{"compound": "Pd3S", "space_group": "Cmcm", "system": "(112) surface, ending in Pd over S, Pd and 2 Pd", "method": "r2SCAN meta-GGA", "displacement of surface palladium atoms away from the middle of the slab [Å]": -0.82}
{"compound": "cerium ruthenium boride (CeRuB2)", "space_group": "Pnma", "system": "(1 0 1)-oriented surface, outermost layer Ru, subsurface 2 Ce", "method": "r2SCAN meta-GGA", "displacement of surface ruthenium atoms away from the middle of the slab [Å]": -0.26}
{"compound": "LiDyP4O12", "space_group": "C2/c", "system": "(110) surface, ending in half a plane of P2O4 over O", "method": "r2SCAN meta-GGA", "displacement of surface phosphorus atoms away from the middle of the slab [Å]": -1.05}
{"compound": "PbSe2", "space_group": "I4/mcm", "system": "(112) surface, ending in Se over Pb2Se2", "method": "r²SCAN+rVV10", "displacement of surface selenium atoms away from the middle of the slab [Å]": -0.03}
{"compound": "mercury(II) iodide nitrate(0 1 3) surface", "space_group": "Pnma", "system": "outermost layer a half-occupied layer of I, subsurface a half-occupied layer of O, a half-occupied layer of O, a half-occupied layer of N, a half-occupied layer of O, a half-occupied layer of Hg, a half-occupied layer of Hg, a half-occupied layer of O, a half-occupied layer of N, a half-occupied layer of O, a half-occupied layer of O, a half-occupied layer of I and I", "method": "r²SCAN+rVV10", "displacement of surface iodine atoms away from the middle of the slab [Å]": -0.23}
{"compound": "rubidium manganese hydride (Rb3MnH5)", "space_group": "I4/mcm", "system": "(1 0 1)-oriented surface, outermost layer a half-occupied layer of H, subsurface H and Rb", "method": "r2SCAN meta-GGA", "displacement of surface hydrogen atoms away from the middle of the slab [Å]": -0.26}
{"compound": "La3NS3(0 0 1) surface", "space_group": "Pnma", "system": "outermost layer a half-occupied layer of S, subsurface S", "method": "r2SCAN meta-GGA", "displacement of surface sulfur atoms away from the middle of the slab [Å]": -0.17}
{"compound": "M-LiTa3O8(0 1 0) surface", "system": "outermost layer 2 O, subsurface 2 O and Ta", "method": "r2SCAN meta-GGA", "displacement of surface oxygen atoms away from the middle of the slab [Å]": -0.03}